Computed values

We ran DFT (PBEsol) on Ti2V3Fe (R-3m) and found that its conventional cell volume (hexagonal axes, 18 atoms) is 246.6 Å³ and its volume per atom is 13.70 Å³.

We ran PET-OMat-S (machine-learned potential) on ordered V₂In₀.₅Al₀.₅C (P6̄m2) and found that its conventional cell volume (8 atoms) is 102.1 Å³.

We ran DFT (PBEsol) on niobium(III) nitride (NbN) (P6̄2m) and found that its conventional cell volume (Z = 3) is 67.48 Å³.

We ran DFT (r2SCAN) on niobium monoboride (NbB) (P6₃/mmc) and found that its conventional cell volume is 94.96 Å³ and its number of atoms in the cell is 8.

When RuRh₈ (I4/mmm) is calculated with DFT (r2SCAN), the conventional cell volume is 246.4 Å³ and the number of formula units Z is 2.

When BaPbHf2O6 (P4/mmm) is calculated with DFT (r2SCAN), the conventional cell volume is 142.0 Å³ and the number of atoms in the cell is 10.

When SrLaCu₂AmO₆ (I4mm) is calculated with DFT (r2SCAN), the conventional cell volume is 289.3 Å³ and the number of formula units Z is 2.

We ran DFT (PBEsol) on NaZn₄As₃ (P4/mmm) and found that its conventional cell volume (8 atoms) is 162.0 Å³ and its volume per atom is 20.25 Å³.

When DyCoSi (Pnma) is calculated with DFT (r2SCAN), the conventional cell volume is 198.1 Å³ and the number of formula units Z is 4.

When InBPSb (Pmm2) is calculated with PET-MAD-S 1.6 (machine-learned potential), the conventional cell volume is 85.06 Å³ and the number of formula units Z is 1.

When Ga₂SbAs (F4̄3m) is calculated with DFT (PBEsol), the conventional cell volume is 1638 Å³ and the number of formula units Z is 16.

When SnPtS₂Se₂ (Pm) is calculated with PET-OMAD-S+D3(BJ) (machine-learned potential) (remark: doubtful: it relaxed to a cell whose proportions differ from the given one's by over 8%), the conventional cell volume (Z = 2) is 234.9 Å³.

When Ca₂ScSbO₆ (Fm3̄m) is calculated with hybrid DFT (HSE06), the conventional cell volume is 507.7 Å³ and the number of atoms in the cell is 40.

When Na₂MgS₂ (P4̄m2) is calculated with DFT (PBEsol), the conventional cell volume (5 atoms) is 122.8 Å³.

When wurtzite cadmium monosulfide (P6₃mc) is calculated with DFT (PBEsol), the conventional cell volume is 98.82 Å³, the number of atoms in the cell is 4 and the volume per atom is 24.71 Å³.

When BiSc₇In₈F₄₈ (R3̄) is calculated with r²SCAN0, the conventional cell volume (hexagonal axes, 192 atoms) is 3093 Å³.